Computed values

| crystal | space group | case | theory | remark | result | experimental value |
|---|---|---|---|---|---|---|
| tetragonal MnMo4Ta5 | P4/mmm | - | DFT-r2SCAN | - | Drude plasma frequency 6.7 eV; root-mean-square Fermi velocity 0.77 ×10⁶ m/s; Fermi-level density of states g(EF) summed over spin 0.47 per eV per atom; Eliashberg coupling constant λ 0.22; transport e-ph coupling strength (λtr) 0.22; phonon energy ħω where cumulative λtr(ω) reaches λtr/2 21 meV | - |
| CaLaNi | Cmcm | - | DFT-r2SCAN | - | ε″ (interband, 0.5 eV) 57; ε″ (interband, 0.75 eV) 42; ε″ (interband, 1 eV) 30; ε″ (interband, 1.25 eV) 25; ε″ (interband, 1.5 eV) 18; ε″ (interband, 2 eV) 13 | - |
| Mn4InAl | Cmmm | - | DFT-r2SCAN | - | minimum optical phonon frequency ω_min at the Γ point (imaginary modes negative) 163.7 cm^-1 | - |
| bcc Mo(110)/trigonal SrSb2O6(10-11) junction | - | - | r²SCAN+rVV10 | - | shortest interatomic distance across the interface 2.04 Å; interface dipole potential step ΔV 0.34 eV | - |
| tetragonal Al2Cu2Hf2NiPt | P-4m2 | - | DFT-r2SCAN | - | EFG asymmetry parameter η at the Hf site 0.85; principal EFG component Vzz at the Ni site 0.31 ×10²¹ V/m²; EFG asymmetry parameter η at the Ni site 0.00 | - |
| hexagonal AgBaP | P-6m2 | - | M06 | - | calculated band-gap energy 1.38 eV | - |
| monoclinic AlCdCuTe3 | Cm | interstitial H | r²SCAN+rVV10 with HSE06 band edges | - | (+1/−1) defect level above the top of the valence band 0.41 eV; (+1/−1) defect level below the bottom of the conduction band 1.10 eV | - |
| hexagonal tungsten disilicide | - | La dopant on a W site, 1 in 9 | DFT-r2SCAN | - | a-axis length 4.719 Å; lattice parameter c 6.634 Å; ⟨d⟩ from the doped site to its 10 NNs 2.790 Å; lattice volume change on a per-atom basis 6.302 % | - |
| NiAs-type scandium monotelluride | P6_3/mmc | +1.5% shear strain between [1-100] and [11-20] | DFT-PBEsol | - | DOS within ~0.2 eV of EF 0.792 states/eV per atom; energy difference ΔE with respect to the unstrained lattice 0.566 meV/atom; shear stress σs 0.476 GPa | - |
| monoclinic HI3 | P2_1/m | at 3 GPa | HSE06+D3 | - | largest I–ligand distance in the first coordination shell 2.884 Å; volumetric change -27.68 % | - |
| monoclinic FeGe2KO6 | C2/c | - | DFT-r2SCAN | - | average on-site plus induced spin moment μs per Fe 4.93 μ_B | - |
| orthorhombic Au2Se4SiSr | I222 | - | r²SCAN+rVV10 | - | principal EFG component Vzz at the Sr site -5.91 ×10²¹ V/m²; EFG asymmetry parameter η at the Sr site 0.33; abs(CQ) for Sr 43.6 MHz; frequency of the uppermost Sr NQR line 7.21 MHz | - |
| MgCd2Se2S | Cmc21 | S vacancy | DFT-HSE06 | further charges may be stable | (+2/0) defect level above the top of the valence band 1.31 eV; (+2/0) defect level below the bottom of the conduction band 1.15 eV | - |
| trigonal Ge2SSnTe2 | P-3m1 | at 2 GPa | DFT-r2SCAN | - | a-axis length 4.130 Å; lattice parameter c 10.14 Å; ρ 6.114 g/cm3; mean nearest-neighbour distance 2.871 Å; shortest Sn nearest-neighbour distance 3.103 Å; largest Sn–ligand distance in the first coordination shell 3.103 Å | - |
| orthorhombic BeCd4Se3Te2 | Imm2 | - | DFT-PBEsol | - | calculated band-gap energy 0.53 eV | - |
| trigonal CsF6NpTl | P312 | - | r²SCAN+U | - | mean Bader basin volume V_Bader of Cs 38.3 Å3; mean Bader basin volume V_Bader of Tl 32.2 Å3; mean Bader basin volume V_Bader of Np 17.0 Å3; mean Bader basin volume V_Bader of F 19.0 Å3 | - |
| LiPdRhF6 | P-31c | - | DFT-r2SCAN | - | V/N 11.8 Å3/atom | - |
| Ba5IrBi2 | Pnma | - | DFT-HSE06 | - | calculated band-gap energy 0.00 eV | - |
| CrPt6Zn | P4/mmm | - | r²SCAN + spin-orbit coupling | - | orbital moment per Cr atom (M ∥ c) 0.083 μ_B | - |
| triclinic vanadium(IV) carbonate | P-1 | - | r²SCAN+U+rVV10 | - | hole DOS effective mass 6.9 m_0; VB effective density of states at 300 K 4.5e+20 per cm³; splitting between the top valence band and the next same-spin band 0.75 eV | - |
| trigonal ordered Ba0.5Ca0.5AuAg | P-3m1 | at 2 GPa | DFT (LDA) | - | DOS within ~0.2 eV of EF 0.302 states/eV per atom | - |
| rhombohedral As2AuCs5 | R-3m | - | DFT-r2SCAN | - | incompressibility 17 GPa | - |
| MnO | P42/mmc | - | DFT-r2SCAN | not the ground state | DOS within ~0.2 eV of EF 0.454 states/eV per atom; avg. Fermi velocity vF 3.473 10⁵ m/s; spin polarisation in the vicinity of the Fermi level 31.95 %; largest local magnetic moment (spin contribution) 3.727 μ_B | MnO (Fm-3m): ordered moment 5 μB (for Mn, neutron diffraction) |
| hexagonal BiCsSn | P6_3mc | - | DFT-HSE06 | - | calculated min. direct gap 0.32 eV; calculated fundamental gap including spin–orbit effects 0.15 eV; calculated spin-orbit-corrected direct band-gap energy 0.19 eV | - |
| orthorhombic OTe2Zn3 | Cmc2_1 | - | r²SCAN-L | doubtful: it includes the strain energy of another functional's geometry | mixing enthalpy with respect to P63mc ZnO and P63mc ZnTe 108.6 meV/atom | - |
| trigonal ordered In0.5Ga0.5N | P3m1 | at 6 GPa | DFT-r2SCAN | - | minimum optical phonon frequency ω_min at the Γ point (imaginary modes negative) 100.7 cm^-1; direction-averaged lattice contribution to the thermal conductivity at 300 K 95.71 W/(m·K); in-plane (⊥ c) lattice thermal conductivity at 300 K 104.3 W/(m·K); lattice contribution to the c-axis thermal conductivity at 300 K 78.59 W/(m·K); average κL at 300 K (isotopically pure) 100.8 W/(m·K) | - |
| trigonal F6GaHgNa | P-31c | - | DFT-HSE06 | - | calculated band-gap energy 5.00 eV | - |
| orthorhombic As3Ga2In | Pmm2 | - | DFT (LDA) | - | calculated HOMO-LUMO energy gap ΔEHL 0.034 eV | - |
| Ba3CdTi4O12 | Im-3m | - | DFT-HSE06 | - | optical permittivity ε_opt 5.56; minimum optical phonon frequency at q = 0 -194 cm^-1; highest zone-centre vibrational frequency including the LO shift 767 cm^-1 | - |
| Ta5TiC3 | P3m1 | - | r²SCAN-L | - | DOS within ~0.2 eV of EF 0.441 states/eV per atom | - |
| tetragonal Ag2PtSc | P4/mmm | at 10 GPa | DFT-PBEsol | - | minimum optical phonon frequency ω_min at the Γ point (imaginary modes negative) 107.6 cm^-1 | - |
| rhombohedral Hf3Se8Ta | R-3m | - | DFT-PBEsol | - | DOS within ~0.4 eV of EF 0.296 states/eV per atom | - |